r2SCAN+U run on monoclinic CoF3 (C2/c, No. 15), element: Li finished: mean voltage of filling it with Li = 4.85 V, capacity on filling it with Li = 112 mAh/g